[RPBE] MnFe4Si3(100) surface [Amm2, No. 38], slab: large: *COOH adsorption energy ΔE from RPBE = -0.84 eV, *HCOO adsorption energy ΔE from RPBE = -1.68 eV, E_ads(COOH) − E_ads(HCOO) (RPBE) = 0.845 eV